DFT results

compound	space group	system	functional	remark	result
Rb2MoWCl12	R-3m	-	PBEsol	-	spin polarisation near the Fermi level 66.58 %; maximum local spin moment 1.088 Bohr magnetons
Ti3Co2 intermetallic	#123	(110) slab, 8.3 Å thick film	r²SCAN	doubtful	spin polarisation near the Fermi level 17.28 %
FeSi	P6/mmm	-	TM	doubtful	spin polarisation near the Fermi level -53.44 %
CeAs5 (cerium arsenide)	#11	under 3 GPa pressure	r²SCAN	doubtful	spin polarisation near the Fermi level 62.03 %
C15 PuPt2	-	-	LDA	-	spin polarisation near the Fermi level 87.35 %; maximum local spin moment 4.889 Bohr magnetons
CaV2O4 (calcium vanadium oxide)	#63	substitutional Ti impurity at the vanadium site (Ti_V), 1 of 12 replaced	PBEsol	doubtful: the cells may be in different spin or electronic states, so their differences needn't come from the stated change	spin polarisation near the Fermi level 15.61 %; M_tot per cell 6.607 Bohr magnetons; maximum local spin moment 1.339 Bohr magnetons